Simulation summary

C8H14Cl4CuN4S2 (P-1) | r2SCAN+rVV10 | heat of formation -0.3 eV atom⁻¹